First-principles data

A sheet of VP2S6 in R3 (1 layer) was studied in PBEsol+DMFT, where its electronic heat capacity coefficient equals 88.920 mJ/(mol K²).

HfMoSn2Se8 in C2/m (-2.25% biaxial strain in the (010) plane) was studied in PBEsol+DMFT, where its electronic heat capacity coefficient equals 37.62 mJ/(mol K²).

Within PBEsol+DMFT, a slab cut parallel to the (010) plane of Ru2LaB2 (≈9-Å-thick layer) is found to have an electronic heat capacity coefficient of 5.955 mJ/(mol K²).

Nb2VTiS8 in P-3m1 was studied in PBEsol+DMFT, where its electronic heat capacity coefficient equals 17.58 mJ/(mol K²).

Within PBEsol+DMFT, epsilon-titanium monoxide (TiO) ((0001)-plane biaxial strain: +4.5%) is found to have an electronic heat capacity coefficient of 0.816 mJ/(mol K²).

AlRuMg2 in Cmcm was studied in PBEsol+DMFT, where its electronic heat capacity coefficient equals 3.956 mJ/(mol K²).

Within PBEsol+DMFT, HfZrVS6 in P312 is found to have an electronic heat capacity coefficient of 44.442 mJ/(mol K²).

Within PBEsol+DMFT, chromium monocarbide (CrC) in Cmcm is found to have an electronic heat capacity coefficient of 3.204 mJ/(mol K²).

Within PBEsol+DMFT, TiTa2CN2 in P3m1 (on the lattice of TiW2CN2) is found to have an electronic heat capacity coefficient of 12.306 mJ/(mol K²).

W4TiTa in C2/m (uniaxial strain ε = -1.6% along [010]) was studied in PBEsol+DMFT, where its electronic heat capacity coefficient equals 9.312 mJ/(mol K²).

HfTi2Mo2N5 in R3m was studied in PBEsol+DMFT, where its electronic heat capacity coefficient equals 12.27 mJ/(mol K²).

AlNiCo2 in Fm-3m (uniaxial strain ε = +1.6% along [111]) was studied in PBEsol+DMFT, where its electronic heat capacity coefficient equals 53.16 mJ/(mol K²).

Within PBEsol+DMFT, AgMo in Pm-3m is found to have an electronic heat capacity coefficient of 9.178 mJ/(mol K²).

A (010)-oriented surface of Ni3Pd2GeSi3 in Amm2 (10.7 Å thin film) was studied in PBEsol+DMFT, where its electronic heat capacity coefficient equals 10.872 mJ/(mol K²).

Within PBEsol+DMFT, barium ruthenate (BaRuO3) in Imma is found to have an electronic heat capacity coefficient of 33.115 mJ/(mol K²).

Within PBEsol+DMFT, a (110)-oriented surface of Ga4RhSc5 in P4/mmm (4.7 Å thin film) is found to have an electronic heat capacity coefficient of 25.31 mJ/(mol K²).

Within PBEsol+DMFT, VSnPtS6 in Cm is found to have an electronic heat capacity coefficient of 54.072 mJ/(mol K²).

NiVBaAsP in C2221 was studied in PBEsol+DMFT, where its electronic heat capacity coefficient equals 36.315 mJ/(mol K²).

A slab cut parallel to the (110) plane of CuTiHf (t ≈ 11 Å, outermost Cu atoms replaced with Au) was studied in PBEsol+DMFT, where its electronic heat capacity coefficient equals 11.334 mJ/(mol K²).

Ni2Pd in P-3m1 was studied in PBEsol+DMFT, where its electronic heat capacity coefficient equals 74.61 mJ/(mol K²).

NbWSe5 in P21/m was studied in PBEsol+DMFT, where its electronic heat capacity coefficient equals 3.045 mJ/(mol K²).

A (11-20)-oriented surface of SnCuPdCo in P3m1 (5.8 Å thin film) was studied in PBEsol+DMFT, where its electronic heat capacity coefficient equals 45.68 mJ/(mol K²).

Au3Rh2Y3 in P-62m was studied in PBEsol+DMFT, where its electronic heat capacity coefficient equals 8.544 mJ/(mol K²).

Within PBEsol+DMFT, Pt2CrV in P4/mmm (superlattice with a 2 + 2 repeat) is found to have an electronic heat capacity coefficient of 31.836 mJ/(mol K²).